First-principles data

r2SCAN meta-GGA gives InZnAg$_2$Mg in P3m1, no. 156 a reflectance (λ = 450 nm) of 69 %, a reflectance (λ = 550 nm) of 61 %, a reflectance (λ = 633 nm) of 57 % and a reflectance (λ = 650 nm) of 55 %.